Formula, Space group, System, Functional, Result
vacancy-ordered double perovskite cesium zirconium bromide, -, -, DFT-LDA, mean high-frequency relative permittivity 3.517; directionally averaged long-wavelength refractive index 1.875; extraordinary minus ordinary refractive index 0.000
Te0.938Se0.062O3, #167, substitutionally disordered alloy, hybrid DFT (HSE06), calculated band-gap energy (incl. SOC) 2.81 eV; calculated minimum direct band gap 2.85 eV; calculated band gap bowing parameter 1.50 eV